DFT results

Crystal, Symmetry, Theory, Result
Nb2VAu2 intermetallic, I4/mmm, r²SCAN, elastic constant C11 245 GPa; elastic constant C12 164 GPa; elastic constant C13 160 GPa; elastic constant C33 242 GPa; elastic constant C44 27.5 GPa; elastic constant C66 86.5 GPa
C6H11O5N, P1, r²SCAN+rVV10, elastic constant C11 55.4 GPa; elastic constant C12 21.1 GPa; elastic constant C13 12.5 GPa; elastic constant C22 48.5 GPa; elastic constant C23 12.0 GPa; elastic constant C33 31.4 GPa
Y6Pt2C (yttrium platinum carbide), P21/c, r²SCAN, elastic constant C46 0.5 GPa
lead zirconium oxide, R-3, r²SCAN+rVV10, elastic constant C11 178 GPa; elastic constant C12 81.4 GPa; elastic constant C13 34.7 GPa; elastic constant C33 26.9 GPa; elastic constant C44 24.5 GPa; elastic constant C14 6.6 GPa
HoGa3 intermetallic, Pm-3m, r²SCAN, elastic constant C11 131 GPa; elastic constant C12 48.4 GPa; elastic constant C44 41.0 GPa
SrCa3Rh intermetallic, P-1, r²SCAN, elastic constant C45 0.2 GPa; elastic constant C46 -1.2 GPa; elastic constant C56 1.9 GPa
Ag5Co2F12 (silver cobalt fluoride), C2/m, r²SCAN+U, elastic constant C46 4.2 GPa
C4H14F5InN2, Ibam, r²SCAN+rVV10, elastic constant C11 30.7 GPa; elastic constant C12 24.1 GPa; elastic constant C13 21.2 GPa; elastic constant C22 44.3 GPa; elastic constant C23 35.2 GPa; elastic constant C33 98.5 GPa
AgRuF7, P21/c, r²SCAN, elastic constant C11 30.8 GPa; elastic constant C12 11.2 GPa; elastic constant C13 14.9 GPa; elastic constant C22 32.4 GPa; elastic constant C23 6.4 GPa; elastic constant C33 28.5 GPa
Ni3O4, Cmmm, r²SCAN+U, elastic constant C11 225 GPa; elastic constant C12 111 GPa; elastic constant C13 114 GPa; elastic constant C22 286 GPa; elastic constant C23 91.4 GPa; elastic constant C33 357 GPa
Bi2MgSnO6 (bismuth magnesium tin oxide), R3, r²SCAN, elastic constant C11 195 GPa; elastic constant C12 101 GPa; elastic constant C13 34.4 GPa; elastic constant C33 140 GPa; elastic constant C44 41.2 GPa; elastic constant C14 20.9 GPa
Sr4GaSi3 (strontium gallium silicide), Pmm2, r²SCAN, elastic constant C11 97.4 GPa; elastic constant C12 23.4 GPa; elastic constant C13 18.3 GPa; elastic constant C22 86.7 GPa; elastic constant C23 24.2 GPa; elastic constant C33 73.7 GPa
Mn(PO4)F, P-1, r²SCAN+U, elastic constant C44 92.1 GPa; elastic constant C55 69.0 GPa; elastic constant C66 27.9 GPa; elastic constant C14 -12.6 GPa; elastic constant C15 -3.1 GPa; elastic constant C16 3.2 GPa
Ca2CoTaO6 (calcium cobalt tantalum oxide), P21/m, r²SCAN+U, elastic constant C46 0.0 GPa
Sb2Se, C2/m, r²SCAN+rVV10, elastic constant C46 4.7 GPa
KPbO2 (potassium lead oxide), P-1, r²SCAN, elastic constant C11 55.8 GPa; elastic constant C12 23.4 GPa; elastic constant C13 21.7 GPa; elastic constant C22 104 GPa; elastic constant C23 22.1 GPa; elastic constant C33 67.2 GPa